Simulation summary

Calculations on orthorhombic AuCu5 (space group Cmmm) with HSEsol yield a density of states within about 0.4 eV of the Fermi level of 0.216 states/eV per atom.
Calculations on L11 AgPt with DFT-r2SCAN yield a density of states within about 0.4 eV of the Fermi level of 0.395 states/eV per atom.
Calculations on orthorhombic CuInS4Sb (space group Imma) with DFT-PBEsol yield a density of states within about 0.4 eV of the Fermi level of 0.293 states/eV per atom, a shear modulus (Hill average) of 27.82 GPa, a Young's modulus (Hill average) of 74.61 GPa, a Poisson's ratio (Hill average) of 0.341, a longitudinal speed of sound in a polycrystal of 4.860 km/s and a transverse speed of sound in a polycrystal of 2.387 km/s.
With MS-PBEl, we obtain for HfTa2W8 (space group C2/m) a density of states within about 0.4 eV of the Fermi level of 0.511 states/eV per atom.
With HSE12, we obtain for trigonal As2HfSb2Zr3 (space group P3m1) a density of states within about 0.4 eV of the Fermi level of 0.218 states/eV per atom.
With r2SCAN+D4, we obtain for monoclinic C4H9As7 (space group P2_1/m) a density of states within about 0.4 eV of the Fermi level of 0.088 states/eV per atom.
Calculations on trigonal GaPb7Sn (space group P312) with WC yield a density of states within about 0.4 eV of the Fermi level of 0.451 states/eV per atom.
Calculations on niobium at the copper position (Nb_{Cu}) in orthorhombic distrontium cuprate (space group Immm) (substituted fraction x = 1/5) with r2SCAN+D3(BJ) yield a density of states within about 0.4 eV of the Fermi level of 0.165 states/eV per atom.
With DFT (LDA), we obtain for triclinic GeSe3Sn2Te (space group P1) a density of states within about 0.4 eV of the Fermi level of 0.370 states/eV per atom.
Calculations on β-nickel monoaluminide with DFT-r2SCAN yield a density of states within about 0.4 eV of the Fermi level of 0.429 states/eV per atom.
Calculations on tetragonal HfN2Nb4Zr (space group P4mm) ((1+1) SL) with MS-PBEl yield a density of states within about 0.4 eV of the Fermi level of 0.793 states/eV per atom.
With DFT (LDA), we obtain for orthorhombic BaGe2PdRh (space group F222) (under 1.5 GPa pressure) a density of states within about 0.4 eV of the Fermi level of 0.586 states/eV per atom.